Calculated properties

At the DFT-r2SCAN level, rhombohedral In$_4$Al$_3$P$_2$Sb$_5$ (space group R3m) shows a lowest optical phonon at the zone centre (negative if imaginary) of 24.54 cm⁻¹.

At the PET-OMat-S (machine-learned potential) level, monoclinic GaAl$_3$N$_3$As (space group Pm) (-0.8% uniaxial strain along [100]) shows a lowest optical phonon at the zone centre (negative if imaginary) of 110.0 cm⁻¹.

At the DFT-r2SCAN level, InAl3Sb4 (space group P3m1) (+3% biaxial strain in the (11-20) plane) shows a lowest optical phonon at the zone centre (negative if imaginary) of 35.95 cm⁻¹.

According to vdW-DF-cx, cubic indium magnesium fluoride InMgF$_3$ (space group Pm$\bar{3}$m) has a lowest optical phonon at the zone centre (negative if imaginary) of 73.67 cm⁻¹.

At the MACE-MPA-0 (machine-learned potential) level, tetragonal Li$_2$TlAsS$_4$ (space group I$\bar{4}$2m) shows a lowest optical phonon at the zone centre (negative if imaginary) of 39.74 cm⁻¹.

According to DFT-PBEsol, SrScSb (space group I4/mmm) has a lowest optical phonon at the zone centre (negative if imaginary) of 73.08 cm⁻¹.

At the DFT-PBEsol level, Ta2WMoP4 (space group P-6m2, No. 187) shows a lowest optical phonon at the zone centre (negative if imaginary) of 103.0 cm⁻¹, a resistivity from phonons at 300 K (in the basal plane) of 17.24 μΩ cm, a resistivity from phonons at 300 K (along c) of 12.09 μΩ cm, an electron-phonon coupling constant λ of 0.301 and an electrons' mean free path at 300 K of 8.710 nm.

At the DFT-r2SCAN level, tetragonal cesium calcium iodide Cs$_2$CaI$_4$ (space group I4/mmm) (+0.8% biaxial strain in the (001) plane) shows a lowest optical phonon at the zone centre (negative if imaginary) of 18.40 cm⁻¹, a mean electronic relative permittivity of 2.912, a long-wavelength refractive index (mean over directions) of 1.706 and a birefringence (extraordinary less ordinary index) of -0.008.

At the MACE-MPA-0 (machine-learned potential) level, tetragonal LaSc$_2$In intermetallic (space group P4/mmm) shows a lowest optical phonon at the zone centre (negative if imaginary) of 68.80 cm⁻¹.

According to PET-OMAD-S (machine-learned potential), rhombohedral gold aluminum sulfide AuAlS$_2$ (space group R$\bar{3}$m) has a lowest optical phonon at the zone centre (negative if imaginary) of 83.08 cm⁻¹.

At the SevenNet-0 (machine-learned potential) level, TaWMo2N4 (space group P-3m1) shows a lowest optical phonon at the zone centre (negative if imaginary) of 47.77 cm⁻¹.

At the DFT-PBEsol level, tetragonal LuRuZn$_2$ intermetallic (space group I4/mmm) shows a lowest optical phonon at the zone centre (negative if imaginary) of 110.0 cm⁻¹, a resistivity from phonons at 300 K (in the basal plane) of 13.16 μΩ cm, a resistivity from phonons at 300 K (along c) of 16.24 μΩ cm, an electron-phonon coupling constant λ of 0.278 and an electrons' mean free path at 300 K of 9.785 nm.

At the DFT-HSE06 level, tetragonal Ir$_2$ZnGa intermetallic (space group P4/mmm) shows a lowest optical phonon at the zone centre (negative if imaginary) of 103.3 cm⁻¹.

According to DFT-r2SCAN, monoclinic ZrTiTa$_4$Mo$_6$ intermetallic (space group C2/m) (at 5 GPa) has a lowest optical phonon at the zone centre (negative if imaginary) of 109.2 cm⁻¹.

According to DFT-PBEsol, tetragonal yttrium niobium oxide YNbO$_4$ (space group I4$_1$/amd) has a lowest optical phonon at the zone centre (negative if imaginary) of 82.95 cm⁻¹, a mean electronic relative permittivity of 4.085, a long-wavelength refractive index (mean over directions) of 2.021 and a birefringence (extraordinary less ordinary index) of 0.163.

At the DFT-r2SCAN level, tetragonal Li$_2$MgGeTe$_4$ (space group I$\bar{4}$) (+1% biaxial strain in the (001) plane) shows a lowest optical phonon at the zone centre (negative if imaginary) of 45.51 cm⁻¹, a mean electronic relative permittivity of 6.052 and a long-wavelength refractive index (mean over directions) of 2.460.

At the DFT-HSE06 level, trigonal aluminum tantalum carbide Al$_2$TaC$_3$ (space group P$\bar{3}$m1) (-2% biaxial strain in the (10-10) plane) shows a lowest optical phonon at the zone centre (negative if imaginary) of 71.07 cm⁻¹.

According to DFT-r2SCAN, tetragonal In$_4$BiSb$_2$Se (space group I$\bar{4}$2m) (-1% biaxial strain in the (100) plane) has a lowest optical phonon at the zone centre (negative if imaginary) of 32.43 cm⁻¹.

According to DFT-r2SCAN, monoclinic ordered LaSn$_{0.25}$Ge$_{0.75}$ (space group Cm) (-1% biaxial strain in the (010) plane) has a lowest optical phonon at the zone centre (negative if imaginary) of 62.20 cm⁻¹.

According to DFT-HSE06, orthorhombic K$_2$AuBr$_2$Cl$_2$ (space group Cmmm) has a lowest optical phonon at the zone centre (negative if imaginary) of 42.70 cm⁻¹.

At the DFT-PBEsol level, Zn2CdHgS3Se (space group Amm2) (+0.75% biaxial strain in the (100) plane) shows a lowest optical phonon at the zone centre (negative if imaginary) of 30.45 cm⁻¹.

According to DFT-r2SCAN, BeHg4S3Te2 (space group R3m) has a lowest optical phonon at the zone centre (negative if imaginary) of 17.97 cm⁻¹.

At the DFT-PBEsol level, wurtzite-stannite MgCu$_2$SiS$_4$ (-3.6% biaxial strain in the (010) plane) shows a lowest optical phonon at the zone centre (negative if imaginary) of 50.40 cm⁻¹, a mean electronic relative permittivity of 7.032 and a long-wavelength refractive index (mean over directions) of 2.652.

At the DFT-HSE06 level, CdZrNi2 (space group P4/mmm) shows a lowest optical phonon at the zone centre (negative if imaginary) of 91.12 cm⁻¹.

At the DFT-HSE06 level, MgMo2O4 (space group Fd-3m) (at 12 GPa) shows a lowest optical phonon at the zone centre (negative if imaginary) of -732.9 cm⁻¹.

According to MACE-MPA-0 (machine-learned potential), hexagonal lanthanum platinum antimonide LaPtSb (space group P6$_3$mc) has a lowest optical phonon at the zone centre (negative if imaginary) of 49.79 cm⁻¹.

At the EAM (force field) level, Ta6NiPt3 (space group Amm2) (+1.5% biaxial strain in the (100) plane) shows a lowest optical phonon at the zone centre (negative if imaginary) of 39.38 cm⁻¹.

According to MACE-MPA-0 (machine-learned potential), monoclinic Pd$_2$Au$_3$In$_2$ intermetallic (space group C2/m) has a lowest optical phonon at the zone centre (negative if imaginary) of 47.33 cm⁻¹.

According to PET-OMat-S (machine-learned potential), monoclinic Ag$_2$Ga$_2$S$_3$Te (space group C2) (+1.5% biaxial strain in the (010) plane, other dimensions held) has a lowest optical phonon at the zone centre (negative if imaginary) of 34.27 cm⁻¹.

According to DFT-PBEsol, Rb2MgCdF6 (space group Fm-3m) (+0.75% biaxial strain in the (001) plane) has a lowest optical phonon at the zone centre (negative if imaginary) of 67.61 cm⁻¹, a mean electronic relative permittivity of 2.343, a long-wavelength refractive index (mean over directions) of 1.530 and a birefringence (extraordinary less ordinary index) of -0.001.

According to DFT-PBEsol, hexagonal Mg$_2$RhAl$_3$ intermetallic (space group P6$_3$/mmc) has a lowest optical phonon at the zone centre (negative if imaginary) of 106.1 cm⁻¹, a resistivity from phonons at 300 K (in the basal plane) of 21.11 μΩ cm, a resistivity from phonons at 300 K (along c) of 17.53 μΩ cm, an electron-phonon coupling constant λ of 0.398 and an electrons' mean free path at 300 K of 7.623 nm.

At the DFT-r2SCAN level, SrIn4Bi2 (space group C2/m) shows a lowest optical phonon at the zone centre (negative if imaginary) of 25.71 cm⁻¹.